GGA-PBEsol run on hexagonal Ti6NiAs2 (P-62m, hexagonal) finished: formation energy = -0.74 eV/atom
GGA-PBEsol run on FeRh2Al (P4/mmm), spins parallel finished: volume = 13.0 Å³/atom
PBE0 run on zircon-type ZrSiO4, defect pair of a fluorine-on-oxygen substitution and a phosphorus-on-silicon substitution finished: transition level above valence band (+2/0) = 4.25 eV
HSE06 hybrid DFT run on HoPtSb (F-43m), holes finished: Seebeck coefficient at 300 K (doping 1e+18 per cm³) = 441 μV/K, Seebeck coefficient at 300 K (doping 1e+19 per cm³) = 247 μV/K, Seebeck coefficient at 300 K (doping 1e+20 per cm³) = 88 μV/K, Seebeck coefficient at 300 K (doping 1e+21 per cm³) = 24 μV/K
GW (G0W0 from r2SCAN) run on triclinic C8H8OS2 (P-1, triclinic), ε_biax = +1.5% in the (001) plane finished: calculated band gap = 4.02 eV
r2SCAN+rVV10 run on triclinic C10H9N3O3 (P-1, triclinic) finished: mean electron effective mass = 3.70 m_e
GGA-PBEsol run on Ca2ZnO3 (C2/m) (remark: doubtful) finished: hole mass (harmonic mean over directions) = 1.592 m_e
HSE06 hybrid DFT run on DyCu4In (F-43m), holes finished: highest power factor over relaxation time (300 K) = 43 ×10¹⁰ W/(m K² s), highest power factor over relaxation time (600 K) = 130 ×10¹⁰ W/(m K² s), highest power factor over relaxation time (900 K) = 190 ×10¹⁰ W/(m K² s)